Calculated properties

Q: What does r2SCAN+U give for ErMn2O5 (space group Pbam, orthorhombic)?
A: The maximum sphere-projected spin moment m_s without 4f moments is 3.27 μ_B and the total energy of the lowest non-AM ordering minus that of the lowest AM ordering is -5.3 meV per magnetic atom.

Q: What does r2SCAN meta-GGA give for SmMn4Al8 (space group I4/mmm, tetragonal)?
A: The maximum sphere-projected spin moment m_s without 4f moments is 2.81 μ_B and the total energy of the lowest non-AM ordering minus that of the lowest AM ordering is -61 meV per magnetic atom.

Q: What does r2SCAN+rVV10 give for Nd6RuBr10 (space group P-1, triclinic)?
A: The maximum sphere-projected spin moment m_s without 4f moments is 0.18 μ_B.

Q: What does r2SCAN meta-GGA give for DyMnGe (space group Pnma, orthorhombic)?
A: The maximum sphere-projected spin moment m_s without 4f moments is 3.78 μ_B and the total energy of the lowest non-AM ordering minus that of the lowest AM ordering is -27 meV per magnetic atom.